[r2SCAN] La2SiO5 in C2/c: electron DOS mass m_de = 0.84 m_0, effective density of states in the conduction band at room temperature = 1.9e+19 per cm³, energy offset of the second conduction band from the first = 0.42 eV, m_h* = 2.6 m_0, DOS effective mass m*_DOS (holes) = 3.5 m_0, hole effective density of states (Nv) at room temperature = 1.6e+20 per cm³
[r2SCAN+rVV10] K2TcBr4Cl2 in C2/m: electron DOS mass m_de = 3.7 m_0, effective density of states in the conduction band at room temperature = 1.8e+20 per cm³, energy separation to the next conduction band of the same spin = 0.03 eV, m_h* = 2.5 m_0, DOS effective mass m*_DOS (holes) = 3.3 m_0, hole effective density of states (Nv) at room temperature = 1.5e+20 per cm³
[r2SCAN] LiHoAuAl in F-43m: electron DOS mass m_de = 1.9 m_0, effective density of states in the conduction band at room temperature = 6.7e+19 per cm³, energy offset of the second conduction band from the first = 2.07 eV, m_h* = 0.34 m_0, DOS effective mass m*_DOS (holes) = 1.9 m_0, hole effective density of states (Nv) at room temperature = 6.4e+19 per cm³
[r2SCAN] In2GeS4 in Pnma: electron DOS mass m_de = 0.30 m_0, effective density of states in the conduction band at room temperature = 4.1e+18 per cm³, energy offset of the second conduction band from the first = 0.46 eV, m_h* = 0.90 m_0, DOS effective mass m*_DOS (holes) = 0.96 m_0, hole effective density of states (Nv) at room temperature = 2.3e+19 per cm³
[r2SCAN+rVV10] SrAl2Te4 in Cccm: electron DOS mass m_de = 0.32 m_0, effective density of states in the conduction band at room temperature = 4.4e+18 per cm³, energy offset of the second conduction band from the first = 0.89 eV, m_h* = 0.64 m_0, DOS effective mass m*_DOS (holes) = 1.4 m_0, hole effective density of states (Nv) at room temperature = 4.1e+19 per cm³
[r2SCAN] Rb2KPu3O12 in R-3m: electron DOS mass m_de = 3.3 m_0, effective density of states in the conduction band at room temperature = 1.5e+20 per cm³, energy separation to the next conduction band of the same spin = 0.24 eV, energy separation to the opposite-spin conduction band minimum = 0.06 eV, m_h* = 5.3 m_0, DOS effective mass m*_DOS (holes) = 3.2 m_0
[r2SCAN+rVV10] C8H6O4S2W in P-1: electron DOS mass m_de = 4.9 m_0, effective density of states in the conduction band at room temperature = 2.7e+20 per cm³, energy offset of the second conduction band from the first = 0.04 eV, m_h* = 5.1 m_0, DOS effective mass m*_DOS (holes) = 4.6 m_0, hole effective density of states (Nv) at room temperature = 2.5e+20 per cm³
[r2SCAN] BaPdIO6 in C2: electron DOS mass m_de = 5.3 m_0, effective density of states in the conduction band at room temperature = 3e+20 per cm³, energy separation to the next conduction band of the same spin = 0.20 eV, m_h* = 18 m_0, DOS effective mass m*_DOS (holes) = 14 m_0, hole effective density of states (Nv) at room temperature = 1.3e+21 per cm³
[r2SCAN+rVV10] Cs2KMg2Br7 in I4/mmm: electron DOS mass m_de = 0.46 m_0, effective density of states in the conduction band at room temperature = 7.7e+18 per cm³, energy offset of the second conduction band from the first = 0.82 eV, m_h* = 4.9 m_0, DOS effective mass m*_DOS (holes) = 13 m_0, hole effective density of states (Nv) at room temperature = 1.2e+21 per cm³
[r2SCAN] BaCuAlP2 in Cmme: electron DOS mass m_de = 0.32 m_0, effective density of states in the conduction band at room temperature = 4.6e+18 per cm³, energy offset of the second conduction band from the first = 0.12 eV, m_h* = 0.56 m_0, DOS effective mass m*_DOS (holes) = 0.63 m_0, hole effective density of states (Nv) at room temperature = 1.2e+19 per cm³
[r2SCAN+rVV10] CsKNa2S2 in P4mm: electron DOS mass m_de = 0.32 m_0, effective density of states in the conduction band at room temperature = 4.5e+18 per cm³, energy offset of the second conduction band from the first = 0.69 eV, m_h* = 2.3 m_0, DOS effective mass m*_DOS (holes) = 3.5 m_0, hole effective density of states (Nv) at room temperature = 1.6e+20 per cm³
[r2SCAN] ordered Na0.75Li0.25F in Cmmm: electron DOS mass m_de = 0.62 m_0, effective density of states in the conduction band at room temperature = 1.2e+19 per cm³, energy offset of the second conduction band from the first = 3.64 eV, m_h* = 6.7 m_0, DOS effective mass m*_DOS (holes) = 12 m_0, hole effective density of states (Nv) at room temperature = 9.9e+20 per cm³